With rev-vdW-DF2, we obtain for HfCu3Te4 in No. 26 a formation energy of -0.28 eV per atom.
With GGA-PBEsol, we obtain for Cu6Ca2P5 in No. 139 (-2.4% isotropic strain within the (001) plane) a volume of 14.3 Å³ per atom.
With GGA-PBEsol, we obtain for chalcopyrite AlCuS2 (at 2 GPa) a lowest optical phonon at the zone centre (negative if imaginary) of 77.37 cm⁻¹, a mean lattice thermal conductivity at 300 K of 8.512 W/(m K), a lattice thermal conductivity across the c axis at 300 K of 8.523 W/(m K), a lattice thermal conductivity along the c axis at 300 K of 8.491 W/(m K) and a mean lattice thermal conductivity at 300 K with a single isotope of each element of 8.553 W/(m K).
With r2SCAN meta-GGA, we obtain for Ir3Mg in No. 65 a states at the Fermi level per eV per atom of its element (Ir 5d) of 0.88.
With r2SCAN meta-GGA, we obtain for BiBa2H in No. 129 a magnetic moment of 0.00 μB per atom.
Calculations on Pu3CdRb4S8 in No. 166 with r2SCAN+rVV10 yield a sizes of spin moments (with spin-orbit coupling, Pu) of 4.32 μB and a net spin moment (with spin-orbit coupling) of 13.54 μB per formula unit.
Calculations on Ti3PdN in Imma with r2SCAN meta-GGA yield a shear modulus of 84.1 GPa, a Young's modulus of 221 GPa, a Poisson ratio of 0.31, a density of 6.41 g/cm³ and a hydrostatic bulk modulus of 196 GPa.
Calculations on Zn4Au3CuSr2 in No. 115 with r2SCAN meta-GGA yield a states at the Fermi level of 0.41 per eV per atom.
With r2SCAN with spin–orbit coupling, we obtain for Sr3GaP3 in Cmce (remark: The undoped crystal's own electrons and holes change the coefficient by 10 μV/K or more up to 10¹⁸ per cm³ at 900 K, and the second set's often at heavier doping and lower temperature too. Those values hang on the gap, and on giving electrons and holes the same relaxation time. r2SCAN usually makes a gap too narrow. HSE06 gives these bands a gap of 1.37 eV) a undoped Seebeck coefficient (a, 600 K) of -421 μV/K, a undoped Seebeck coefficient (a, 900 K) of -308 μV/K, a undoped Seebeck coefficient (b, 600 K) of -319 μV/K, a undoped Seebeck coefficient (b, 900 K) of -239 μV/K, a undoped Seebeck coefficient (c, 600 K) of -153 μV/K and a undoped Seebeck coefficient (c, 900 K) of -246 μV/K.
Calculations on double perovskite NiSr2TeO6 in No. 12 with r2SCAN+U yield a distance to the next valence band of its spin of 0.00 eV.
With r2SCAN meta-GGA, we obtain for GaBa6Ge2 in No. 71 a magnetic moment of 0.24 μB per atom.
With PET-MAD-S 1.6 (machine-learned potential), we obtain for GaB4N4P in No. 160 a lowest optical phonon at the zone centre (negative if imaginary) of 135.0 cm⁻¹.